First-principles data

compound & symmetry & case & functional & remark & surface energy [J/m2] \\
\hline
(010) F$_{6}$NO$_{2}$Sb surface & Cmmm & - & r²SCAN+rVV10 & - & 0.17 \\
(110) BMg$_{3}$N$_{3}$ surface & P4/mmm & 6.5 Å slab & PET-MAD-S 1.6 (machine-learned potential) & - & 0.86 \\
Zr5Te4 & I4/m & (120) surface & r²SCAN & - & 0.63 \\
TiNbB3 & Cmcm & (170) surface & r²SCAN & - & 3.26 \\
($\bar{1}$11) ordered Sn$_{2}$SiTe$_{0.25}$Se$_{1.25}$S$_{2.5}$ surface & P1 & - & r²SCAN+rVV10 & - & 0.31 \\
(100) CSiZr$_{2}$ surface & Pmn2$_{1}$ & 6.4 Å slab & PET-OMat-S (machine-learned potential) & - & 1.44 \\
(010) Se$_{3}$V$_{2}$ surface & P$\bar{1}$ & 13.2 Å slab & r²SCAN & not the ground state & 0.63 \\
(211) BInN$_{2}$ surface & I$\bar{4}$2d & - & r²SCAN & may be polar & 1.50 \\
(110) α-NaO$_{3}$V surface & - & - & r²SCAN & - & 0.35 \\
(0001) I$_{14}$Mn$_{7}$Pt$_{2}$ surface & P$\bar{3}$ & - & r²SCAN+U+rVV10 & - & 0.11 \\
YGa & Cmcm & (001) surface, ending in YGa over YGa & r²SCAN & - & 1.37 \\
Ni2In3 & P-3m1 & (10-10) surface, ending in half a plane of In over NiIn & r²SCAN & - & 1.19 \\